{"compound": "tetragonal Fe3GeAl2", "space_group": "P4/mmm", "method": "PBEsol+DMFT", "electronic heat capacity coefficient γ [mJ/(mol K²)]": 25.704}
{"compound": "tetragonal Hf5NbIn2", "space_group": "I4/mmm", "method": "r²SCAN", "energy above hull [meV/atom]": 77, "cohesive energy [eV/atom]": 5.49, "states at Fermi level [per eV per atom]": 0.71, "unenhanced Sommerfeld coefficient [mJ/(mol K²)]": 13.36, "density [g/cm³]": 11.67, "formation energy with spin-orbit coupling [eV/atom]": -0.110}